First-principles data

orthorhombic TiNbO4 in Pmn21, orthorhombic / MACE-MPA-0 (machine-learned potential) / cell volume 138.0 Å³ / number of atoms in the cell 12